Calculated properties

formula	symmetry	system	theory	remark	result
rhombohedral sodium lutetium sulfide	R-3m	P-for-S substitution (P_S)	r2SCAN with HSE06 band edges	further charges may be stable	unpaired electrons (charge +3) 0.00; unpaired electrons (charge +2) 1; unpaired electrons (charge 0) 1; unpaired electrons (charge -1) 0.00
Mg2InSbN4	Pmn21	Zn on In's site	r2SCAN with HSE06 band edges	-	unpaired electrons (charge +2) 1; unpaired electrons (charge 0) 1; unpaired electrons (charge -1) 0.00
La2MgGeO6	R-3	Zr on La's site	r2SCAN with HSE06 band edges	-	unpaired electrons (charge +1) 0.00; unpaired electrons (charge 0) 1; unpaired electrons (charge -1) 0.00; unpaired electrons (charge -2) 1; unpaired electrons (charge -3) 0.00
monoclinic palladium selenate	C2/c	C-for-O substitution (C_O), at (0.02, 0.23, 0.08), Wyckoff 8f	r2SCAN with HSE06 band edges	-	unpaired electrons (charge +2) 0.00; unpaired electrons (charge +1) 1; unpaired electrons (charge 0) 0.00
orthorhombic strontium zinc oxide	Pnma	O vacancy defect (Vac_O), Wyck. 4c, x/a = 0.05, y/b = 0.25, z/c = 0.74	r2SCAN with HSE06 band edges	further charges may be stable	unpaired electrons (charge +2) 0.00; unpaired electrons (charge +1) 1; unpaired electrons (charge 0) 0.00
monoclinic yttrium copper selenide (YCuSe2)	C2/m	Y interstitial (Y_i)	r2SCAN with HSE06 band edges	further charges may be stable	unpaired electrons (charge +3) 0.00; unpaired electrons (charge +2) 1; unpaired electrons (charge +1) 0.00
orthorhombic mercury beryllium selenide (HgBeSe2)	Pna21	Be interstitial (Be_i)	r2SCAN with HSE06 band edges	-	unpaired electrons (charge +2) 0.00; unpaired electrons (charge +1) 1; unpaired electrons (charge 0) 0.00
HoAsO4	I41/amd	As vacancy	r2SCAN with HSE06 band edges	-	unpaired electrons (charge +2) 1; unpaired electrons (charge +1) 0.00; unpaired electrons (charge 0) 1; unpaired electrons (charge -1) 0.00; unpaired electrons (charge -2) 1